Calculated properties

Calculations on Sc3Si5 (P-62m, No. 189) (spin-orbit: if heavy) with phonons alone in r2SCAN, at 300 K yield a phonon-limited resistivity at 300 K of 41.63 μΩ cm and a mean free path of electrons at 300 K in r2SCAN, with any correction for spin-orbit coupling of 5.6 nm.